Computed values

- orthorhombic NiFe7 (space group Pmmm): PBEsol conventional cell volume (8 atoms) 87.82 Å³
- orthorhombic ZnAl2Mo3V6 (space group Immm): BEEF-vdW cell volume 344.0 Å³, number of atoms in the cell 24
- tetragonal Pt2FeTi (space group I4/mmm): HSE06 cell volume V 116.7 Å³, number of formula units Z 2, volume per atom 14.58 Å³
- pyrite-type PtP2 (space group Pa-3): r²SCAN unit cell volume 187.7 Å³, number of atoms in the cell 12, volume per atom 15.64 Å³
- LuSF (space group R-3m): SevenNet-l3i5 (machine-learned potential) volume of the unit cell (hexagonal axes, Z = 6) 330.9 Å³
- monoclinic CdZnSr4P2As2 (space group Pm): HSE06 cell volume V 291.2 Å³, number of formula units Z 1
- Rb2InScF6 (space group Fm-3m): PBEsol cell volume 763.2 Å³, number of formula units Z 4, volume per atom 19.08 Å³
- orthorhombic Pd3Sr2As5 (space group Ibam): r²SCAN cell volume 824.4 Å³, number of formula units Z 4